Calculated properties

formula  symmetry  functional  result
Sc2MoO6  P42/mnm  r2SCANh  electronic permittivity 5.20; lowest optical vibration at Γ 35 cm⁻¹; highest vibration at Γ, with the longitudinal shift 852 cm⁻¹
LiBa2ReN4  P21/m  r2SCAN  electronic permittivity 4.93; ionic permittivity 8.55; refractive index 2.22; birefringence 0.024; reflectance below the gap 0.144; electronic polarisability 18.7 Å³ per formula unit
monoclinic dipotassium hexachlororuthenate  C2/m  HSE06  electronic permittivity 3.43; refractive index 1.85; birefringence 0.060; reflectance below the gap 0.089; electronic polarisability 24.0 Å³ per formula unit
tetragonal NiRhTaO6  P42nm  r2SCAN+U and HSE06  electronic permittivity 10.6; ionic permittivity 35.9; refractive index 3.26; birefringence 0.079; reflectance below the gap 0.282; electronic polarisability 17.7 Å³ per formula unit
Zn2B2O5  P-1  HSE06  electronic permittivity 3.10; refractive index 1.76; birefringence 0.091; reflectance below the gap 0.076; electronic polarisability 8.52 Å³ per formula unit
rhombohedral La2CoAlO6  R-3  HSE06  electronic permittivity 4.80; refractive index 2.19; birefringence 0.019; reflectance below the gap 0.139; electronic polarisability 14.6 Å³ per formula unit
rhombohedral Mg3Al2Se6  R3  HSE06  electronic permittivity 4.61; refractive index 2.15; birefringence 0.016; reflectance below the gap 0.133; electronic polarisability 37.4 Å³ per formula unit
LaGaF6  Fm-3m  HSE06  electronic permittivity 1.92; refractive index 1.39; birefringence 0.000; reflectance below the gap 0.026; electronic polarisability 8.42 Å³ per formula unit